Calculated properties

Cr₄OF₁₁ (space group C2), at 300 K | r²SCAN+U | κL: 13 W/mK | lattice thermal conductivity without isotope scattering: 13 W/mK | κ_lat (grain size 100 nm): 9.1 W/mK | lattice contribution to the thermal diffusivity: 4.7 mm²/s | volumetric heat capacity at constant volume: 2.86 MJ/(m³ K) | anharmonic phonon line width in % of frequency (heat-capacity-weighted average): 1.4